Q: What does DFT-r2SCAN give for the Zr-Sc-In-Al compound Zr3ScIn2Al2 (I4mm, no. 107)?
A: The atomic volume is 20.6 A^3/atom.

Task: estimate the DFT-r2SCAN result for Rh4Rb2SiAs3 (P-4m2, no. 115).
Answer: atomic volume 22.6 A^3/atom